DFT results

r²SCAN run on VRuIr2 in P4/mmm finished: σ_abs/V for a small spherical nanoparticle in water at λ = 400–700 nm = 6.1 μm²/μm³, σ_abs/V for a small spherical nanoparticle in water at λ = 700–1350 nm = 2.4 μm²/μm³